compound; symmetry; method; volume of the unit cell [Å³]; number of atoms in the cell; volume per atom [Å³]
Hf2Se4I3Br; P1; HSE06+D3(BJ); 291.3; 10; 29.13